Simulation summary

Task: estimate the DFT-r2SCAN result for monoclinic Y2O3 [C2/m].
Answer: conventional cell volume (30 atoms) 412.5 Å³

Q: What does rev-vdW-DF2 give for NbNO2F6 [C2/m]?
A: The cell volume (Z = 2) is 275.8 Å³.

Q: What does PET-MAD-S 1.6 (machine-learned potential) give for KRbSn2O3 [R-3m]?
A: The unit cell volume (hexagonal axes) is 475.1 Å³, the number of formula units Z is 3 and the volume per atom is 22.62 Å³.

Q: What does N12 give for Mo2Si2TiZr [I4mm, no. 107]?
A: The cell volume is 192.4 Å³ and the number of formula units Z is 2.

Q: What does DFT-r2SCAN give for Co2TiSi [Fm-3m]?
A: The unit cell volume (16 atoms) is 186.6 Å³.

Q: What does PET-OMat-S (machine-learned potential) give for CaP2Pd2 [I4/mmm, no. 139]?
A: The volume of the conventional unit cell is 169.8 Å³ and the number of formula units Z is 2.

Task: estimate the DFT-r2SCAN result for CN4Sc2Ti3 [R-3m, no. 166].
Answer: volume of the conventional unit cell (hexagonal axes) 312.3 Å³ and number of atoms in the cell 30

Task: estimate the DFT-r2SCAN result for Cu2HfMgSe4 [I-4, no. 82].
Answer: volume of the conventional unit cell (16 atoms) 380.4 Å³

Task: estimate the rev-vdW-DF2 result for bcc SF6 [Im-3m].
Answer: volume of the unit cell 201.7 Å³ and number of formula units Z 2

Task: estimate the DFT-r2SCAN result for Sn3Te10Tl2 [I422, no. 97].
Answer: cell volume 1058 Å³ and number of atoms in the cell 30

Task: estimate the DFT-r2SCAN result for AgZr2 [I4/mmm, no. 139].
Answer: volume of the unit cell 127.8 Å³, number of atoms in the cell 6 and volume per atom 21.30 Å³

Q: What does DFT-PBEsol give for SiGe7 [P3m1]?
A: The unit cell volume is 183.5 Å³ and the number of atoms in the cell is 8.

Task: estimate the TPSSh result for CdGeS4Tl2 [I-42m, no. 121].
Answer: volume of the conventional unit cell (Z = 2) 397.0 Å³

Q: What does DFT-HSE06 give for AlKTe2 [C2/c, no. 15]?
A: The volume of the conventional unit cell is 605.2 Å³ and the number of formula units Z is 4.

Q: What does DFT-r2SCAN give for NiGa2S4 [C2]?
A: The conventional cell volume is 286.9 Å³ and the number of formula units Z is 2.

Task: estimate the r2SCAN+rVV10 result for AsN [P63mc, no. 186].
Answer: cell volume 67.56 Å³ and number of atoms in the cell 4

Q: What does DFT (LDA) give for H2S6SbTa [R3, no. 146] (remark: doubtful: it relaxed to a cell whose proportions differ from the given one's by over 8%)?
A: The unit cell volume (hexagonal axes, 30 atoms) is 493.5 Å³.

Task: estimate the DFT-r2SCAN result for CuTa5 [Cmmm, no. 65].
Answer: cell volume V 205.2 Å³, number of atoms in the cell 12 and volume per atom 17.10 Å³

Task: estimate the DFT (LDA) result for Cu2Sc [I4/mmm, no. 139].
Answer: volume of the conventional unit cell 83.76 Å³ and number of formula units Z 2

Task: estimate the r2SCAN+rVV10 result for AgCl5GaNa [C2/c, no. 15].
Answer: volume of the unit cell (32 atoms) 831.7 Å³ and volume per atom 25.99 Å³

Q: What does DFT-r2SCAN give for Mg4Pd15Y [P4/mmm, no. 123]?
A: The conventional cell volume is 312.2 Å³ and the number of atoms in the cell is 20.

Q: What does DFT-PBEsol give for MnSe [Cmcm, no. 63]?
A: The cell volume (Z = 4) is 145.0 Å³.

Task: estimate the DFT-PBEsol result for Ca6BiSiN2 [Fm-3m].
Answer: volume of the unit cell 880.1 Å³, number of formula units Z 4 and volume per atom 22.00 Å³

Q: What does CHGNet 0.3.0 (machine-learned potential) give for blue gold (AuIn2)?
A: The cell volume is 299.6 Å³ and the number of atoms in the cell is 12.

Task: estimate the r2SCAN+D3(BJ) result for Al3Se4Te2Tl3 [Cm, no. 8].
Answer: volume of the unit cell (Z = 2) 721.0 Å³ and volume per atom 30.04 Å³

Q: What does r2SCAN+rVV10 give for LiS6ScZr2 [P-31m, no. 162]?
A: The cell volume (Z = 1) is 213.5 Å³.

Q: What does r2SCAN+U give for Li3Ni2O6Ru [C2, no. 5]?
A: The conventional cell volume is 213.4 Å³, the number of formula units Z is 2 and the volume per atom is 8.890 Å³.

Q: What does DFT-r2SCAN give for BiEuFSe2 [P4/nmm, no. 129]?
A: The unit-cell volume (Z = 2) is 244.0 Å³.

Q: What does r2SCAN+rVV10 give for CsBeInI4 [P21/m]?
A: The volume of the conventional unit cell is 546.0 Å³ and the number of formula units Z is 2.

Task: estimate the DFT-r2SCAN result for AsCdK [P4/nmm, no. 129].
Answer: unit-cell volume 165.5 Å³, number of formula units Z 2 and volume per atom 27.58 Å³

Q: What does r2SCAN+U give for K2MgO12Pu3 [P-1, no. 2]?
A: The cell volume V (Z = 1) is 308.5 Å³ and the volume per atom is 17.14 Å³.

Q: What does WC give for In2Mg6N [Fm-3m, no. 225]?
A: The conventional cell volume (36 atoms) is 699.5 Å³.